First-principles data

Task: estimate the r2SCAN+rVV10 result for monoclinic MgWO4(110)/t-HfO2(100).
Answer: interface separation energy 2.44 J/m^2, minimum interfacial distance 2.01 angstrom and interfacial dipole 0.620 eV

Task: estimate the r2SCAN+rVV10 result for hexagonal CuScO2(11-22)/orthorhombic FeSe2(101).
Answer: interface separation energy 1.18 J/m^2, minimum interfacial distance 2.01 angstrom and interfacial dipole -0.30 eV

Task: estimate the r2SCAN+rVV10 result for orthorhombic SrZrO3(001)/tetragonal MnF2(100).
Answer: interface separation energy 1.78 J/m^2, minimum interfacial distance 1.96 angstrom and interfacial dipole -1.50 eV

Task: estimate the r2SCAN+rVV10 result for cubic GeTe(100)/tetragonal Cu2HgSiTe4(001).
Answer: interface separation energy 0.507 J/m^2, minimum interfacial distance 2.53 angstrom and interfacial dipole -0.0544 eV